Simulation summary

HSE predicts that a substitutional O impurity at the F site in rutile magnesium fluoride has a transition level above valence band (0/-1) of 5.20 eV and a transition level below conduction band (0/-1) of 4.27 eV.
HSE gives Ba2 Cu1 F6 (space group #64) a sizes of the largest moments within atomic spheres (Cu) of 0.81 μB.
r2SCAN+rVV10 predicts that In2Te3 (space group I41md) has a calculated least direct gap with spin-orbit coupling of 1.40 eV. Experimentally, In2Te3 (F-43m) has a smallest direct gap of 1.14 eV (298 K).
DD-RSH-CAM gives H in an interstitial position in wolframite-type gallium tantalate (remark: further charges may be stable) a zero phonon line (hole capture at charge 0) of 5.55 eV, a relaxation energy (hole capture at charge 0) of 1.25 eV, a mean phonon energy (hole capture at charge 0) of 76 meV, a lower bound on the Huang Rhys factor (hole capture at charge 0) of 16.3, a classical barrier to nonradiative capture (hole capture at charge 0) of 3.71 eV and an emission peak if radiative (hole capture at charge 0) of 4.30 eV.
r2SCAN+rVV10 gives As2 Ga1 Na1 Rb2 (space group #72) a hole mass (along a) of 0.61 m_e, a hole mass (along c) of 2.2 m_e and a hole mass (along b) of 8.0 m_e.
HSE gives Cs1 F6 Fe1 Ni1 (space group #74) a calculated band gap of 3.4 eV.
r2SCAN+rVV10 gives As1 Te2 (space group #62) a wavelength (dip in reflectance) of 550 nm and a reflectance (dip in reflectance) of 49 %.
HSE gives CdZnSb2 (space group P21/c) a calculated least direct gap of 0.62 eV.
r²SCAN predicts that Ca1 Pt1 Sn1 (space group #62) has a nearest neighbours (Pt–Sn) of 2.70 Å and a nearest neighbours (Ca–Pt) of 3.05 Å.
PET-MAD-S 1.6 (machine-learned potential) predicts that Ta5 Zn3 (space group #140) has a bulk modulus of 166 GPa.
r2SCAN with HSE06 band edges predicts that antisite P on the Al sublattice in ordered Ga0.5Al0.5P (space group #160) has a transition level above valence band (+2/+1) of 1.17 eV, a transition level below conduction band (+2/+1) of 1.09 eV, a transition level above valence band (+1/0) of 1.44 eV, a transition level below conduction band (+1/0) of 0.83 eV, a transition level above valence band (0/-1) of 2.10 eV and a transition level below conduction band (0/-1) of 0.16 eV.
HSE gives Co3 Mo4 Ni1 Rh8 (space group #8) (-1% (010) biaxial strain) (remark: doubtful) a volume of 13 Å³/atom.